DFT results

PBEsol gives orthorhombic AuCuIn<sub>2</sub>Te<sub>4</sub> (Fmm2) a unit-cell volume of 994.6 Å³ and a number of formula units Z of 4.

PBEsol predicts that rhombohedral LaNaO<sub>2</sub> (R-3m) has a volume of the unit cell (hexagonal axes) of 236.8 Å³ and a number of atoms in the cell of 12.

PBEsol gives orthorhombic Al<sub>5</sub>P<sub>2</sub>As<sub>3</sub> (Imm2) a volume of the unit cell of 438.0 Å³ and a number of atoms in the cell of 20.

r2SCAN+D4 gives monoclinic antimony arsenide (SbAs) (C2/m) a unit cell volume of 221.0 Å³, a number of atoms in the cell of 8 and a volume per atom of 27.62 Å³.